Simulation summary

r2SCAN+rVV10 with HSE06 band edges gives NiAl(110) in contact with rhombohedral perovskite-structured LaAlO3(10−14) a Schottky barrier to the conduction band of 1.46 eV.
r2SCAN+rVV10 with HSE06 band edges gives Ag(111) in contact with SrO-ended cubic perovskite-structured SrTiO3(001) a Schottky barrier to the conduction band of 1.46 eV.
r2SCAN with HSE06 band edges gives a C49-TiSi2/GaSb(110) stack (remark: this method failed a lab check: a barrier's change between two contacts on one III–V crystal; this method failed a lab check: a barrier's change between two nitrides or other such compounds on Si or Ge) a Schottky barrier to the conduction band of 0.22 eV and a Schottky barrier to the valence band of 0.32 eV.
r2SCAN+rVV10 with HSE06 band edges gives Pnnm CrB4(001) on R3m MoS2(0001) (remark: this method failed a lab check: a barrier's change between two metals on one substrate) a Schottky barrier to the conduction band of 0.65 eV and a Schottky barrier to the valence band of 0.76 eV.
r2SCAN+rVV10 with HSE06 band edges gives Cmc21 Gd3GaO6(110) contacted by Fm-3m ThP(100) (remark: this method failed a lab check: a barrier's change between two metals on one substrate; 4f levels left out) a Schottky barrier to the conduction band of 0.97 eV and a Schottky barrier to the valence band of 4.35 eV.
r2SCAN+rVV10 with HSE06 band edges gives P-3m1 BaMg2Bi2(0001) contacted by Pm-3m HoMg(110) (remark: this method failed a lab check: a barrier's change between two metals on one substrate; 4f levels left out) a Schottky barrier to the conduction band of 0.123 eV.
r2SCAN+rVV10 with HSE06 band edges predicts that I-42m Cu2ZnSiTe4(001) contacted by Pm-3m TbHg(100) (remark: this method failed a lab check: a barrier's change between two metals on one substrate; 4f levels left out) has a Schottky barrier to the conduction band of 0.48 eV and a Schottky barrier to the valence band of 0.40 eV.
r2SCAN with hybrid band edges predicts that amorphous Ga0.6Al0.4O1.5 on GaN (remark: a learned potential made the glass; this method failed a lab check: barrier for electrons) has a conduction-band offset ΔE_c (Ga0.6Al0.4O1.5 relative to GaN) of 1.032 eV.
r2SCAN with HSE06 band edges gives a Ta3Sn/F-terminated diamond(111) stack (remark: this method failed its lab check) a Schottky barrier to the conduction band of 0.84 eV and a Schottky barrier to the valence band of 4.45 eV.
r2SCAN with HSE06 band edges gives a V3Ge/CdS(0001) stack (remark: this method failed its lab check) a Schottky barrier to the conduction band of -0.22 eV and a Schottky barrier to the valence band of 2.38 eV.
r2SCAN with HSE06 band edges predicts that a VAu2/O-terminated diamond(111) stack (remark: this method failed its lab check) has a Schottky barrier to the conduction band of 3.51 eV and a Schottky barrier to the valence band of 1.78 eV.
r2SCAN with HSE06 band edges predicts that a ScNi2/GaN(000-1) stack (remark: this method failed its lab check) has a Schottky barrier to the conduction band of 1.13 eV and a Schottky barrier to the valence band of 2.03 eV.